Simulation summary

MnAu₃ intermetallic in No. 139 by MACE-MPA-0 (machine-learned potential) (remark: not the ground state) => formation energy from the elements -0.1 eV per atom
Al1 Co2 Ni1 Pt1 Si1 in No. 24 by DFT-HSE06 => formation energy from the elements -0.1 eV per atom
InNiGaF6 in P312 by AM05 (remark: doubtful: it includes the strain energy of another functional's geometry) => formation energy from the elements -2.1 eV per atom
barium aluminum oxide (Ba₂Al₂O₅) in No. 123 by DFT-r2SCAN => formation energy from the elements -3.1 eV per atom
Ce₃Fe₂Ni₇ intermetallic in No. 166 by DFT-r2SCAN => formation energy from the elements -0.2 eV per atom
MoPd₄Pt₄ intermetallic in No. 139 by DFT-r2SCAN => formation energy from the elements -0.2 eV per atom
hafnium palladium germanide (HfPdGe) in No. 216 by SevenNet-0+D3(BJ) (machine-learned potential) => formation energy from the elements -0.7 eV per atom
TiV₂Ga₃ intermetallic in No. 65 by DFT (LDA) => formation energy from the elements -0.3 eV per atom